Li2SbF5 (Cm, No. 8)
functional: HSE06
complexity factor of the electrons in HSE06: 2.4
electron mass in HSE06, in the lightest direction: 1.379 mₑ
electron mass in HSE06, in the heaviest direction: 2.33 mₑ
least vertical distance from the electrons' band to the next, near its edge, in HSE06: 0.46 eV
assured complexity factor of the electrons in HSE06: 1
assured density-of-states mass of the electrons in HSE06: 1.62 mₑ